formula  symmetry  case  theory  largest local d moment surviving at long times in the paramagnet [Bohr magnetons]  largest instantaneous d-shell magnetic moment [Bohr magnetons]
Pd2CuAs  Fm-3m  Li substituting for Cu, 1 in 8  PBEsol+DMFT  0.018  0.709